Calculated properties

At the LDA level, Rb$_2$SrIn (P4/mmm) (in the Ba$_2$SrIn lattice) (remark: doubtful) shows a N(E) within ~0.2 eV of E$_F$ of 1.152 states/eV per atom and a Fermi-surface average of v$_F$ of 2.629 10⁵ m/s.